Task: estimate the r2SCAN meta-GGA result for orthorhombic Ti3C (space group Immm).
Answer: permittivity at 633 nm (ε1) 3.6 and permittivity at 633 nm (ε2) 18